CeCoIn5 [P4/mmm] was studied in PBEsol, where its cell volume V equals 154.1 Å³ and its number of atoms in the cell equals 7.

ScVO4 [P2/c] was studied in PET-OMat-S (machine-learned potential), where its volume of the conventional unit cell (Z = 2) equals 130.9 Å³.